First-principles data

At the DFT (r2SCAN) level, rock-salt TlI shows a K$_{0}$ of 16 GPa. As measured, TlI (Cmcm) has a bulk modulus of 17.1 GPa.
According to DFT (PBEsol), GaAlPSb (space group R3m) has a stiffness matrix element C13 of 33.43 GPa, a stiffness matrix element C33 of 133.6 GPa, a stiffness matrix element C44 of 31.92 GPa, a ν$_{H}$ of 0.262, an empirical Vickers hardness estimate of 5.675 GPa and a polycrystalline longitudinal elastic wave velocity v$_{l}$ of 5.224 km s⁻¹.